First-principles data

According to DFT-r2SCAN, C2Mg (P42/mnm) has a unit cell volume (Z = 2) of 76.45 Å³.